First-principles data

YCuO₃ (Pbcm), point defect N_{O} (next to 2 Cu), 1 out of 24 by LDA -> net spin moment of the cell 1 μB, largest spin moment on one atom 0.852 μB
CsMnH₃ (P6₃/mmc) by r²SCAN shifted to the HSE06 gap -> calculated onset above band gap 0.33 eV, onset of direct absorption at 10 per μm 3.01 eV, direct absorption at 589 nm 0.00 per μm, efficiency of an ideal solar cell 0.5 μm thick by direct absorption 7.9 %
BiAlF₆ (R3̄), under 12 GPa by PBEsol+D3 -> lowest optical phonon at the zone centre (negative if imaginary) 89.76 cm⁻¹
Ir₂InSi₂ (I4/mmm) by r2SCAN -> mean Bader charge (Ir) -2.24 e, mean Bader charge (In) 0.73 e, mean Bader charge (Si) 1.87 e
ordered BeCd₀.₂₅Zn₀.₇₅Te₂ (P3m1) by PET-MAD-S 1.6 (machine-learned potential) -> lowest optical phonon at the zone centre (negative if imaginary) 22.60 cm⁻¹, mean lattice thermal conductivity at 300 K 10.43 W/(m K), lattice thermal conductivity across the c axis at 300 K 12.48 W/(m K), lattice thermal conductivity along the c axis at 300 K 6.334 W/(m K), mean lattice thermal conductivity at 300 K with a single isotope of each element 11.08 W/(m K)
Rb₂S₂ (Immm) by r²SCAN+rVV10 -> highest phonon frequency 482 cm-1, mean phonon frequency 131 cm-1, Debye temperature of the mean phonon frequency 251 K, widest phonon gap 296 cm-1, zero point energy 24.3 meV/atom, isochoric specific heat at 298 K 0.404 J/(g K)
Zr3Ni3Sb4 (I-43d) by r2SCAN (remark: signs depend on the cell's orientation) -> piezoelectric strain coefficient (d14) -17.5 pC/N
AsSeCl, point defect V_{Cl}⁰ in a sheet, cell size N_atoms = 36 by LDA (remark: doubtful) -> work function 4.82 eV
Sc₄Mn₂CH (Fd3̄m) by r2SCAN -> volume 16.1 Å³ per atom
Ca2Mg5Au3 (Cmc21) by r2SCAN (remark: metallic, and in good metals electrons carry most of the heat) -> bulk over shear modulus 2.71, longitudinal sound speed 3.69 km/s, transverse sound speed 1.83 km/s, mean sound speed 2.06 km/s, Debye temperature 217 K, minimum lattice thermal conductivity 0.51 W/(m K)
Ga₃Al₂N₂As₃ (Cm), point defect Hg_{Al} (next to 2 N), 1 out of 8 by PBEsol -> lattice constant a 19.11 Å, lattice constant b 3.624 Å, lattice constant c 5.226 Å, mean distance from the doped site to its 2 nearest neighbours 2.462 Å, change in volume per atom 1.606 %
CoTaS₄ (Pmn2₁) by HSE06 -> calculated band gap 0.41 eV
BaSr2Al2Sb4 (C2/m) by r²SCAN+rVV10 -> reflectance (450 nm) 43 %, reflectance (550 nm) 39 %, reflectance (633 nm) 40 %, reflectance (650 nm) 41 %
Ca₀.₃₁Al₀.₂₈Si₀.₂₂Ge₀.₁₉Ox glass by r²SCAN with HSE06's shift (remark: a learned potential made the glass) -> calculated Tauc gap 5.185 eV, refractive index at 633 nm 1.653
Nb6WPd (I4/mmm) by HSE06 -> calculated band gap 0.00 eV
Si-Al-O-N glass (cation ratio Si:Al = 91:9, N/(N+O) = 0.81) by r2SCAN (remark: a learned potential made the glass) -> static dielectric constant 8.264
LaTiSbO₆ (P6₃22) by r²SCAN+U, at 300 K with vibrations -> volume at 300 K with vibrations by r2SCAN+U 13.76 Å³ per atom
SrSnTe2 (P4/mmm) by r²SCAN + SOC (remark: The undoped crystal's own electrons and holes change the coefficient by 10 μV/K or more up to 10¹⁸ per cm³ at 600 K and up to 10¹⁹ at 900 K, and the second set's often at heavier doping and lower temperature too. Those values hang on the gap, and on giving electrons and holes the same relaxation time. r2SCAN usually makes a gap too narrow. HSE06 gives these bands a gap of 0.50 eV) -> undoped conductivity over relaxation time (a, 300 K) 0.0014 ×10¹⁸ per Ω m s, undoped conductivity over relaxation time (a, 600 K) 0.11 ×10¹⁸ per Ω m s, undoped conductivity over relaxation time (a, 900 K) 0.72 ×10¹⁸ per Ω m s, undoped conductivity over relaxation time (c, 300 K) 0.0011 ×10¹⁸ per Ω m s, undoped conductivity over relaxation time (c, 600 K) 0.076 ×10¹⁸ per Ω m s, undoped conductivity over relaxation time (c, 900 K) 0.47 ×10¹⁸ per Ω m s
VGeO₄ (I4̄), -3% strain along [001], no Poisson relaxation by PBEsol -> net moment 0.17 μB per atom
FeNi₂CuN (P4/mmm) by r2SCAN -> electrons per atom (filled shells, Fe 3d) 6.5, band centre from the Fermi level (filled shells, Fe 3d) -3.12 eV, electrons per atom (filled shells, Ni 3d) 8.8, band centre from the Fermi level (filled shells, Ni 3d) -1.90 eV, electrons per atom (filled shells, Cu 3d) 9.8, band centre from the Fermi level (filled shells, Cu 3d) -2.66 eV
Zn₂SnSe₄ (I4̄) by r²SCAN and r²SCAN+rVV10 -> highest polar longitudinal frequency 260 cm-1
CuScNb₇TcO₂₁ (P1), (100) surface by r2SCAN (remark: may be polar) -> surface energy 1.13 J/m²
Li₄HfIrO₆ (C2) by r2SCAN -> mean Bader basin volume (Li) 3.0 Å³, mean Bader basin volume (Hf) 9.7 Å³, mean Bader basin volume (Ir) 12.2 Å³, mean Bader basin volume (O) 13.3 Å³
tetragonal SnO(001) deposited on cubic GaP(110), lattice match 2 by r²SCAN+rVV10 -> work of separation 0.521 J/m², shortest distance across 2.73 Å, interface dipole -0.851 eV
Sb2O3 (Pccn), (010) surface, ending in O over Sb, from the bulk band edges by HSE06 -> surface electron affinity 3.27 eV
cubic HfRu(110) deposited on rhombohedral RbLuO₂(0001) by r²SCAN+rVV10 (remark: this method failed a lab check: work of separation) -> work of separation 0.417 J/m²
As₂Te₂Se (R3̄m), point defect Fe_{As} by the study of a defect (r²SCAN+rVV10, against HSE06's band edges) -> defect's formation energy in mid-gap, under the growth that favours it 0.47 eV
BaPtGa (P2₁3), (001) surface, film 3.4 angstroms in thickness by r2SCAN -> surface energy 0.82 J/m²
LaGd₃O₄Br₄ (Amm2) by r²SCAN+rVV10 -> mean Bader charge (La) 2.09 e, mean Bader charge (Gd) 2.11 e, mean Bader charge (O) -1.35 e, mean Bader charge (Br) -0.75 e
ordered Na₀.₅Li₀.₅BNH₅ (P1̄), point defect V_{H}, 2i site at (0.47, 0.59, 0.62), in equilibrium with the host's decomposition products by r²SCAN with HSE06 band edges (remark: further charges may be stable) -> formation energy with Fermi level at valence band top (charge +1) -1.78 eV, formation energy with Fermi level at valence band top (charge 0) 1.71 eV, formation energy with Fermi level at valence band top (charge -1) 6.74 eV
AgK₂Rb₂F₅ (C2/m) by r²SCAN+SOC -> volume 19.1 Å³ per atom
SrZnCuGe2 (I-4m2) by HSE06 -> energy of formation -0.41 eV per atom